Calculated properties

PBEsol+SOC run on TiNbC2 (space group R3m, rhombohedral) finished: electronic density of states near the Fermi level (within about 0.2 eV) = 0.477 states/eV per atom, mean magnitude of the group velocity on the Fermi surface = 3.218 10⁵ m/s